Calculated properties

* fluorite CaF2, fluorine divacancy (V_{F}–V_{F}): HSE06 (2+/+) charge transition level above the VBM 6.53 eV, (2+/+) charge transition level below the CBM 2.92 eV, (+/0) charge transition level above the VBM 7.49 eV, (+/0) charge transition level below the CBM 1.96 eV, (0/−) charge transition level above the VBM 8.54 eV, (0/−) charge transition level below the CBM 0.92 eV
* orthorhombic SrPdPt2O6 (Cmmm), holes: HSE06 + spin-orbit coupling Seebeck coefficient S at T = 600 K and doping concentration 1e+18 cm⁻³ 762 uV/K, Seebeck coefficient S at T = 600 K and doping concentration 1e+19 cm⁻³ 563 uV/K, Seebeck coefficient S at T = 600 K and doping concentration 1e+20 cm⁻³ 365 uV/K, Seebeck coefficient S at T = 600 K and doping concentration 1e+21 cm⁻³ 169 uV/K
* cubic Na2MoO4: r2SCAN average vibrational frequency of the sodium atoms 200 cm⁻¹, average vibrational frequency of the molybdenum atoms 290 cm⁻¹, average vibrational frequency of the oxygen atoms 436 cm⁻¹
* tetragonal Sr2CoMnO6 (I4/mmm): r2SCAN+U Js 0.72 T, P(EF) -40 %
* monoclinic Y2Co2Si2C (C2/m): r2SCAN bulk elastic modulus 127 GPa
* orthorhombic IrNi5 (Cmmm), -2.25% biaxial strain in the (010) plane: LDA magnetic moment per atom 0.29 μB per atom
* rhombohedral SrAg6F8 (R-3): r2SCAN bulk modulus divided by modulus of rigidity 9.34, vl 3.34 km s⁻¹, transverse elastic wave velocity vt 1.02 km s⁻¹, Debye sound velocity vD 1.16 km s⁻¹, Debye temp. 139 K, minimum lattice thermal conductivity 0.48 W/m-K
* orthorhombic CoRh (Amm2): MACE-MPA-0 (machine-learned potential) (remark: without LO-TO splitting) highest phonon wavenumber at q = 0 (without LO–TO splitting) 232 cm⁻¹
* tetragonal Nb2Ni2Ru (P4/mbm): r2SCAN 400–700 nm absorption cross section per volume of a sphere in water in the small-particle limit 7.3 μm²/μm³, 700–1350 nm absorption cross section per volume of a sphere in water in the small-particle limit 3.7 μm²/μm³
* hexagonal LiBa2CuAs2 (P-6m2): HSE06 calculated electronic band gap 1.04 eV
* Tl2AgUSe4 (P2/m): r2SCAN+rVV10 hole effective mass at 11° from [10−1] 0.29 m0, hole mass along the b-axis 0.51 m0, m*h (∥ [101]) 0.81 m0
* TiTa3N4 (Pm-3m), (221) surface, ending in 2 Ta (out of Ta2N2) over TiTaN2 and, on the other side, ending in 2 N (out of Ta2N2) over TiTaN2: r2SCAN average surface formation energy 2.15 J/m2, average of the principal surface stresses (mean of both faces, tension positive) 1.2 N/m
* tetragonal Mg3TaPt12 (P4/mmm): r2SCAN ωp 3.99 eV, rms band velocity at the Fermi level 3.55 ×10⁵ m/s, resistivity–mean free path product (ρλ) 12.0 ×10⁻¹⁶ Ω m², smallest intraband plasma frequency 3.10 eV, Drude plasma energy (maximum over directions) 4.37 eV, resistivity–mean free path product along the best axis 9.97 ×10⁻¹⁶ Ω m²
* hexagonal BaCdOS (P63mc), (11-20) facet, 6.3 Å film: PBEsol+D3 conduction band minimum below the vacuum level 2.15 eV
* Si clathrate IV, at 600 K: r2SCAN frequency at which the normalised accumulated lattice thermal conductivity reaches 50% 68 cm⁻¹, frequency at which the normalised accumulated lattice thermal conductivity reaches 90% 137 cm⁻¹
* Zr5Cu3 (P4/mmm): EAM (force field) (remark: without LO-TO splitting) highest phonon wavenumber at q = 0 (without LO–TO splitting) 188 cm⁻¹